DFT results

According to vdW-DF3-opt2, Tl3SCl [C2/m, No. 12] has a theoretical electronic band gap of 0.29 eV.
According to hybrid DFT (HSE06), Na2PtTe [Cmcm, No. 63] has a theoretical electronic band gap of 0.00 eV.
According to hybrid DFT (HSE06), Sr2HgF6 [Immm, No. 71] has a theoretical electronic band gap of 5.04 eV.
According to hybrid DFT (HSE06), HgAl2S4 [Fd-3m] has a theoretical electronic band gap of 2.41 eV.
At the DFT (PBEsol) level, Mg2HgIn2Bi [Pm, No. 6] shows a theoretical electronic band gap of 0.00 eV.
At the GW (G0W0 from r2SCAN) level, KScCl2F2 [P4/mmm] shows a theoretical electronic band gap of 8.55 eV.
At the hybrid DFT (HSE06) level, Tl3MoH5TeO9 [P1, No. 1] shows a theoretical electronic band gap of 3.99 eV.
According to DFT (r2SCAN), the (11-20) TaNbC2 surface [P-6m2, No. 187] (d_slab = 7.5 Å) has a theoretical electronic band gap of 0.00 eV.
According to hybrid DFT (HSE06), Cs3CoCl6 [Fm-3m, No. 225] has a theoretical electronic band gap of 3.70 eV.
According to DD-r2SCANH with spin-orbit coupling, Y3Zn3N5 [R3m, No. 160] has a theoretical electronic band gap of 1.72 eV.
At the PBE+D3(BJ) level, ZrTiI8 [C2, No. 5] (biaxially strained by -1.5% in the (100) plane) shows a theoretical electronic band gap of 0.99 eV.
According to HSEsol, CaCu2S2 [P-3m1, No. 164] has a theoretical electronic band gap of 2.42 eV.
Experimentally, Rh (Fm-3m) at ambient pressure has a band gap of 0 eV (a metal, no gap). At the DFT (r2SCAN) level, Rh [Fm-3m] (at 5 GPa) shows a theoretical electronic band gap of 0.00 eV.
In experiments on unstrained AgGaO2 (β, cristobalite type), the band gap is 2.18 eV. At the HSE06@PBE level, 2H-AgGaO2 (biaxially strained by -3.6% in the (0001) plane) shows a theoretical electronic band gap of 1.79 eV.
According to GW (G0W0 from PBE), antifluorite Li2S [Fm-3m] (+1.5% shear strain between [110] and [001]) has a theoretical electronic band gap of 4.97 eV.
At the DFT (r2SCAN) level, RbAlSi2O6 [Cc] shows a theoretical electronic band gap of 5.50 eV.
According to DFT (r2SCAN), ErOsSi [Pnma, No. 62] (remark: 4f levels left out) has a theoretical electronic band gap of 0.00 eV.
According to DFT (r2SCAN), PdSnSb [F-43m] has a theoretical electronic band gap of 0.00 eV.
At the DFT (PBEsol) level, hexagonal Sb2Te [P-3m1] shows a theoretical electronic band gap of 0.00 eV.
At the DD-r2SCANH with spin-orbit coupling level, CaZnF4 [I41/a, No. 88] shows a theoretical electronic band gap of 11.16 eV.
According to DFT (r2SCAN), RbNpF6 [Fm-3m, No. 225] has a theoretical electronic band gap of 1.33 eV.
According to DFT (PBEsol), Ca3MgO4 [Pm-3m] has a theoretical electronic band gap of 3.42 eV.
According to DFT (r2SCAN), SrPtSe2 [P4/mbm, No. 127] has a theoretical electronic band gap of 0.74 eV.
At the HSE06@PBE level, the (010) In2AlPAs2 surface [Cm, No. 8] (d_slab = 6.2 Å) shows a theoretical electronic band gap of 1.07 eV.